DFT results

r²SCAN run on tetragonal Sc5Si2Sn (I4/mcm) finished: E_form = -0.76 eV per atom
HSE06+D3(BJ) run on triclinic ClINbSe2 (P-1), neutral missing Se atom (site 2 of 2), 30-atom cell finished: theoretical width of the largest electronic gap close to E_F = 1.859 eV, theoretical energy gap between occupied and unoccupied states = 1.859 eV
r2SCAN and r2SCAN+rVV10 run on monoclinic BaP3 (P21/c) finished: electronic dielectric constant = 8.97, vibrational part of the static dielectric constant = 6.09, index of refraction (n) = 3.00, n_max − n_min = 0.392, below-gap reflectance = 0.249, electronic polarizability volume = 17.3 Å³ per formula unit
r²SCAN run on tetragonal BaCa2PdY (P4/mmm) finished: theoretical E_gap = 0.00 eV